Simulation summary

Y3CSe (C2/c) by DFT (r2SCAN) => theoretical electronic band gap 0.0 eV
ScInO3 (R3c) by MACE-MPA-0 (machine-learned potential) => formation enthalpy -2.7 eV per atom
Ba(O2)5 (P4/mcc) by DFT (PBEsol) => frequency of the strongest IR mode 1182 cm-1, highest infrared intensity among the vibrational modes 2760 km/mol, summed IR intensity ΣI_IR 3544 km/mol, highest LO frequency of the IR-active modes 1261 cm-1
Y2Zn6Ge3 (P-62m) by DFT (r2SCAN) => worst-axis ρ0λ 58.0 ×10⁻¹⁶ Ω m²
Zr2O(AsO4)2 (Cmce), T = 600 K by DFT (r2SCAN) => median mean free path of heat carriers 2.5 nm, v_median of heat-carrying phonons 2.8 km s⁻¹, median phonon scattering time for heat-carrying modes 0.89 ps
ZrCoGe2 (P4/nmm) by MACE-MPA-0 (machine-learned potential) => lowest q = 0 optical phonon frequency ν_opt (minus sign if imaginary) 85.80 cm-1
YO (R-3m) by DFT (r2SCAN) => formation enthalpy -3.1 eV per atom
C7H6N2O8 (C2) by r2SCAN+rVV10 shifted to the HSE06 gap => n(0) 1.85, high-frequency dielectric constant 3.44, n(589 nm) 1.95, birefringence in the long-wavelength limit 0.353, birefringence value (Δn) at λ = 589 nm 0.425, Abbe number (νd) 10